Simulation summary

r2SCAN gives ScMg2Co [P4mm] a Sc 3d orbital occupancy per atom of 2.1, a centre of gravity of the occupied Sc 3d states with respect to the Fermi energy of -1.47 eV, a Co 3d orbital occupancy per atom of 8.0 and a centre of gravity of the occupied Co 3d states with respect to the Fermi energy of -1.80 eV.
r2SCAN+rVV10 predicts that C$_{10}$H$_6$F$_4$I$_2$N$_2$S [P-1] has a S 3p orbital occupancy per atom of 4.4, a centre of gravity of the occupied S 3p states with respect to the top of the valence band of -1.90 eV, an I 5p orbital occupancy per atom of 4.8, a centre of gravity of the occupied I 5p states with respect to the top of the valence band of -2.27 eV, a F 2p orbital occupancy per atom of 5.2 and a centre of gravity of the occupied F 2p states with respect to the top of the valence band of -7.18 eV.
r2SCAN gives Ba$_3$Nb$_2$O$_5$S$_2$ [I4/mmm] a Ba 5p orbital occupancy per atom of 5.9, a centre of gravity of the occupied Ba 5p states with respect to the Fermi energy of -13.33 eV, a Nb 4d orbital occupancy per atom of 3.0, a centre of gravity of the occupied Nb 4d states with respect to the Fermi energy of -4.55 eV, an O 2p orbital occupancy per atom of 5.0 and a centre of gravity of the occupied O 2p states with respect to the Fermi energy of -5.40 eV.
r2SCAN+rVV10 predicts that TaS$_3$ [P2$_1$/m] has a Ta 5d orbital occupancy per atom of 3.7, a S 3p orbital occupancy per atom of 4.3 and a centre of gravity of the occupied S 3p states with respect to the Fermi energy of -4.52 eV.
r2SCAN gives LaZn [Pnma] a La 5d orbital occupancy per atom of 2.7, a centre of gravity of the occupied La 5d states with respect to the Fermi energy of -1.33 eV, a La 4f orbital occupancy per atom of 0.1, a centre of gravity of the occupied La 4f states with respect to the Fermi energy of -0.90 eV, a Zn 3d orbital occupancy per atom of 9.9 and a centre of gravity of the occupied Zn 3d states with respect to the Fermi energy of -7.19 eV.
r2SCAN+rVV10 predicts that BaSrNiIr [R3m] has a Ba 5p orbital occupancy per atom of 6.0, a centre of gravity of the occupied Ba 5p states with respect to the Fermi energy of -13.65 eV, a Ni 3d orbital occupancy per atom of 8.9, a centre of gravity of the occupied Ni 3d states with respect to the Fermi energy of -1.63 eV, an Ir 5d orbital occupancy per atom of 8.5 and a centre of gravity of the occupied Ir 5d states with respect to the Fermi energy of -2.20 eV.
r2SCAN gives NdCuW2O8 [P-1] an O 2p orbital occupancy per atom of 4.8 and a centre of gravity of the occupied O 2p states with respect to the top of the valence band of -4.68 eV.
r2SCAN+rVV10 gives K$_2$P$_3$ [Fddd] a K 3p orbital occupancy per atom of 6.0, a centre of gravity of the occupied K 3p states with respect to the top of the valence band of -14.49 eV, a P 3p orbital occupancy per atom of 3.8 and a centre of gravity of the occupied P 3p states with respect to the top of the valence band of -3.27 eV.
r2SCAN predicts that CaCuGaGe$_2$ [I-4m2] has a Cu 3d orbital occupancy per atom of 9.8, a centre of gravity of the occupied Cu 3d states with respect to the Fermi energy of -3.57 eV, a Ga 4s orbital occupancy per atom of 1.1, a centre of gravity of the occupied Ga 4s states with respect to the Fermi energy of -7.52 eV, a Ga 4p orbital occupancy per atom of 2.3 and a centre of gravity of the occupied Ga 4p states with respect to the Fermi energy of -5.06 eV.
r2SCAN predicts that Sc$_3$InO$_2$ [Pmmn] has a Sc 3d orbital occupancy per atom of 1.5, a centre of gravity of the occupied Sc 3d states with respect to the Fermi energy of -3.56 eV, an In 5s orbital occupancy per atom of 1.3, a centre of gravity of the occupied In 5s states with respect to the Fermi energy of -5.89 eV, an In 5p orbital occupancy per atom of 2.8 and a centre of gravity of the occupied In 5p states with respect to the Fermi energy of -1.89 eV.
r2SCAN+rVV10 gives Fr$_2$LiEuCl$_6$ [Fm-3m] a Eu 5d orbital occupancy per atom of 1.8, a Eu 4f orbital occupancy per atom of 6.3, a centre of gravity of the occupied Eu 4f states with respect to the top of the valence band of -1.02 eV, a Cl 3p orbital occupancy per atom of 5.6 and a centre of gravity of the occupied Cl 3p states with respect to the top of the valence band of -1.17 eV.
r2SCAN+U gives Cu$_3$Mn$_2$O$_8$ [P-1] a Cu 3d orbital occupancy per atom of 9.2, a centre of gravity of the occupied Cu 3d states with respect to the top of the valence band of -3.73 eV, a Mn 3d orbital occupancy per atom of 4.8, a centre of gravity of the occupied Mn 3d states with respect to the top of the valence band of -4.46 eV, an O 2p orbital occupancy per atom of 4.9 and a centre of gravity of the occupied O 2p states with respect to the top of the valence band of -3.58 eV.
r2SCAN+rVV10 predicts that C$_{10}$H$_{10}$O$_4$S$_2$ [P-1] has a C 2p orbital occupancy per atom of 2.6, a centre of gravity of the occupied C 2p states with respect to the top of the valence band of -5.91 eV, a H 1s orbital occupancy per atom of 0.6, a centre of gravity of the occupied H 1s states with respect to the top of the valence band of -6.96 eV, an O 2p orbital occupancy per atom of 4.5 and a centre of gravity of the occupied O 2p states with respect to the top of the valence band of -5.49 eV.
r2SCAN+U gives Cu(BF$_4$)F [P4/n] a Cu 3d orbital occupancy per atom of 9.1, a centre of gravity of the occupied Cu 3d states with respect to the top of the valence band of -2.35 eV, a B 2p orbital occupancy per atom of 0.8, a centre of gravity of the occupied B 2p states with respect to the top of the valence band of -5.48 eV, a F 2p orbital occupancy per atom of 5.6 and a centre of gravity of the occupied F 2p states with respect to the top of the valence band of -2.92 eV.
r2SCAN gives NpPuS$_3$ [Pnma] a Np 6d orbital occupancy per atom of 2.0, a Np 5f orbital occupancy per atom of 4.1, a centre of gravity of the occupied Np 5f states with respect to the Fermi energy of -0.74 eV, a Pu 6d orbital occupancy per atom of 2.0, a Pu 5f orbital occupancy per atom of 5.3 and a centre of gravity of the occupied Pu 5f states with respect to the Fermi energy of -1.12 eV.
r2SCAN gives NaAc$_2$TaO$_6$ [P2$_1$/c] an Ac 6d orbital occupancy per atom of 1.1, a centre of gravity of the occupied Ac 6d states with respect to the top of the valence band of -2.19 eV, an Ac 5f orbital occupancy per atom of 0.4, a centre of gravity of the occupied Ac 5f states with respect to the top of the valence band of -1.61 eV, a Ta 5d orbital occupancy per atom of 2.3 and a centre of gravity of the occupied Ta 5d states with respect to the top of the valence band of -3.09 eV.
r2SCAN+rVV10 gives BaY$_2$Te$_4$ [Pnma] a Ba 5p orbital occupancy per atom of 6.0, a centre of gravity of the occupied Ba 5p states with respect to the top of the valence band of -13.31 eV, an Y 4d orbital occupancy per atom of 1.8, a Te 5s orbital occupancy per atom of 1.7, a centre of gravity of the occupied Te 5s states with respect to the top of the valence band of -10.37 eV and a Te 5p orbital occupancy per atom of 4.8.
r2SCAN predicts that AcP$_5$ [P2$_1$/m] has an Ac 6d orbital occupancy per atom of 1.9, a centre of gravity of the occupied Ac 6d states with respect to the top of the valence band of -3.72 eV, an Ac 5f orbital occupancy per atom of 0.4, a centre of gravity of the occupied Ac 5f states with respect to the top of the valence band of -3.24 eV, a P 3p orbital occupancy per atom of 3.5 and a centre of gravity of the occupied P 3p states with respect to the top of the valence band of -4.12 eV.
r2SCAN gives Ce$_4$N$_2$Se$_3$ [C2/c] a Se 4p orbital occupancy per atom of 4.6 and a centre of gravity of the occupied Se 4p states with respect to the Fermi energy of -3.61 eV.
r2SCAN gives Sc6VO12 [R-3] a Sc 3d orbital occupancy per atom of 1.2, a centre of gravity of the occupied Sc 3d states with respect to the Fermi energy of -2.43 eV, a V 3d orbital occupancy per atom of 2.8, a centre of gravity of the occupied V 3d states with respect to the Fermi energy of -3.59 eV, an O 2p orbital occupancy per atom of 4.9 and a centre of gravity of the occupied O 2p states with respect to the Fermi energy of -1.98 eV.
r2SCAN+U gives Tl$_2$MgNp$_3$O$_{12}$ [P-1] a Tl 6s orbital occupancy per atom of 1.9, a centre of gravity of the occupied Tl 6s states with respect to the top of the valence band of -3.24 eV, a Tl 6p orbital occupancy per atom of 0.4, a centre of gravity of the occupied Tl 6p states with respect to the top of the valence band of -2.75 eV, a Np 6d orbital occupancy per atom of 1.7 and a centre of gravity of the occupied Np 6d states with respect to the top of the valence band of -3.67 eV.
r2SCAN predicts that Sr$_2$RhAu$_3$Ge$_4$ [P-4m2] has a Rh 4d orbital occupancy per atom of 8.5, a centre of gravity of the occupied Rh 4d states with respect to the Fermi energy of -2.34 eV, an Au 5d orbital occupancy per atom of 9.6, a centre of gravity of the occupied Au 5d states with respect to the Fermi energy of -5.38 eV, a Ge 4s orbital occupancy per atom of 1.6 and a centre of gravity of the occupied Ge 4s states with respect to the Fermi energy of -8.71 eV.
r2SCAN predicts that Cs2AgPdO4 [Amm2] has a Cs 5p orbital occupancy per atom of 5.9, a centre of gravity of the occupied Cs 5p states with respect to the top of the valence band of -7.77 eV, an Ag 4d orbital occupancy per atom of 9.0, a centre of gravity of the occupied Ag 4d states with respect to the top of the valence band of -4.91 eV, a Pd 4d orbital occupancy per atom of 8.2 and a centre of gravity of the occupied Pd 4d states with respect to the top of the valence band of -2.73 eV.
r2SCAN+U gives Ba$_2$Ni(OH)$_6$ [P2$_1$/c] a H 1s orbital occupancy per atom of 0.3 and a centre of gravity of the occupied H 1s states with respect to the top of the valence band of -5.56 eV.
r2SCAN predicts that Hf8AgZn3 [P4/mmm] has a Hf 5d orbital occupancy per atom of 3.2, a centre of gravity of the occupied Hf 5d states with respect to the Fermi energy of -1.83 eV, an Ag 4d orbital occupancy per atom of 9.7, a centre of gravity of the occupied Ag 4d states with respect to the Fermi energy of -5.52 eV, a Zn 3d orbital occupancy per atom of 9.9 and a centre of gravity of the occupied Zn 3d states with respect to the Fermi energy of -7.44 eV.
r2SCAN predicts that ErCuPb [P63mc] has a Pb 6p orbital occupancy per atom of 3.3 and a centre of gravity of the occupied Pb 6p states with respect to the Fermi energy of -2.84 eV.
r2SCAN gives Hg$_6$Si$_2$O$_7$ [C2/m] a Hg 5d orbital occupancy per atom of 9.9, a centre of gravity of the occupied Hg 5d states with respect to the top of the valence band of -5.66 eV, a Si 3p orbital occupancy per atom of 0.9, a centre of gravity of the occupied Si 3p states with respect to the top of the valence band of -4.80 eV, an O 2p orbital occupancy per atom of 5.2 and a centre of gravity of the occupied O 2p states with respect to the top of the valence band of -3.22 eV.
r2SCAN gives Ca$_2$Pt$_3$CuAl$_4$ [P-4m2] a Pt 5d orbital occupancy per atom of 9.2, a centre of gravity of the occupied Pt 5d states with respect to the Fermi energy of -3.95 eV, a Cu 3d orbital occupancy per atom of 9.8, a centre of gravity of the occupied Cu 3d states with respect to the Fermi energy of -3.44 eV, an Al 3p orbital occupancy per atom of 2.4 and a centre of gravity of the occupied Al 3p states with respect to the Fermi energy of -3.36 eV.
r2SCAN predicts that La$_3$CoIn [P6$_3$/mmc] has a La 5d orbital occupancy per atom of 2.3, a centre of gravity of the occupied La 5d states with respect to the Fermi energy of -1.72 eV, a La 4f orbital occupancy per atom of 0.2, a centre of gravity of the occupied La 4f states with respect to the Fermi energy of -1.37 eV, a Co 3d orbital occupancy per atom of 7.9 and a centre of gravity of the occupied Co 3d states with respect to the Fermi energy of -1.96 eV.
r2SCAN+rVV10 predicts that K$_2$CeU$_2$S$_6$ [C2/m] has a K 3p orbital occupancy per atom of 6.0, a centre of gravity of the occupied K 3p states with respect to the Fermi energy of -14.73 eV, a Ce 5d orbital occupancy per atom of 1.7, a Ce 4f orbital occupancy per atom of 1.2, a centre of gravity of the occupied Ce 4f states with respect to the Fermi energy of -0.44 eV and a U 6d orbital occupancy per atom of 2.1.
r2SCAN+rVV10 gives Ba$_2$SrZn$_2$P$_4$ [C2/m] a Ba 5p orbital occupancy per atom of 6.0, a centre of gravity of the occupied Ba 5p states with respect to the top of the valence band of -13.47 eV, a Zn 3d orbital occupancy per atom of 10, a centre of gravity of the occupied Zn 3d states with respect to the top of the valence band of -7.44 eV, a P 3p orbital occupancy per atom of 4.6 and a centre of gravity of the occupied P 3p states with respect to the top of the valence band of -2.60 eV.
r2SCAN gives NbAu$_3$Zn$_2$ [P4/mmm] a Nb 4d orbital occupancy per atom of 4.4, a centre of gravity of the occupied Nb 4d states with respect to the Fermi energy of -2.26 eV, an Au 5d orbital occupancy per atom of 9.7, a centre of gravity of the occupied Au 5d states with respect to the Fermi energy of -5.15 eV, a Zn 3d orbital occupancy per atom of 10 and a centre of gravity of the occupied Zn 3d states with respect to the Fermi energy of -7.84 eV.